Simulation summary

r2SCAN run on ZnNiMg (Imma) finished: nearest neighbours (Ni–Zn) = 2.45 Å, nearest neighbours (Mg–Ni) = 2.79 Å